According to r2SCAN+rVV10, Cs4AsI (space group P4/mmm) has a net magnetic moment per formula unit of 0.00 μB.